First-principles data

With PET-MAD-S 1.6 (machine-learned potential), we obtain for In$_{4}$Ca$_{2}$Si$_{3}$Ge [Cm] a conventional cell volume of 494.6 Å³, a number of formula units Z of 2 and a volume per atom of 24.73 Å³. Calculations on InLuOSe$_{2}$ [P4/nmm] with AM05 yield a unit cell volume of 203.8 Å³ and a number of atoms in the cell of 10. With PET-OMAD-S (machine-learned potential), we obtain for rock salt HfC a conventional cell volume (Z = 4) of 98.00 Å³. With PBE, we obtain for Al$_{3}$Ti$_{4}$Si$_{4}$Ge [C2] a unit cell volume (24 atoms) of 368.2 Å³. With rVV10, we obtain for HgYCsSe$_{3}$ [Cmcm] a unit cell volume of 764.4 Å³ and a number of atoms in the cell of 24. Calculations on MnRhAl [P4/mmm] with r2SCAN yield a volume of the unit cell (Z = 4) of 165.7 Å³ and a volume per atom of 13.81 Å³. With r2SCAN, we obtain for CeNa$_{6}$O$_{5}$ [Cmcm] a volume of the unit cell (48 atoms) of 682.6 Å³. Calculations on WNbCsO$_{6}$ [Imma] with MACE-MPA-0+D3(BJ) (machine-learned potential) yield a unit cell volume of 578.1 Å³ and a number of formula units Z of 4.